α-Ta<sub>5</sub>Si<sub>3</sub> | PBEsol with spin–orbit coupling | highest phonon energy 52 meV
Au3TiTe4 (P-43m) | r2SCAN | highest phonon energy 29 meV